DFT results

formula, space group, functional, magnetic moment [μB per formula unit]
La2CdP4, "P21, No. 4", r2SCAN, 0.00
Ti3GeN2, "P63/mmc, No. 194", r2SCAN, 0.00
BiVSe4, "Pnna, No. 52", HSE06, 0.33
MnRu4Pb3, I4/mmm, optB88-vdW, 0.00